formula	space group	method	Sommerfeld coefficient [mJ/(mol K²)]
Ti4Al3N7	P3m1, No. 156	PBEsol with the coupling to phonons	14.66
Hf3Si2	P4/mbm, No. 127	PBEsol with the coupling to phonons	11.49
BeScB2	Cmcm, No. 63	PBEsol with the coupling to phonons	2.36